Simulation summary

Within r2SCAN, La2Mg6Ga3 in P-62m is found to have an energy above the convex hull of 76 meV atom⁻¹, an E_coh of 2.74 eV atom⁻¹, a DOS(EF) of 0.53 per eV per atom, an unrenormalized Sommerfeld coefficient γ0 of 13.8 mJ/(mol K²) and a ρ_calc of 3.93 g/cm^3.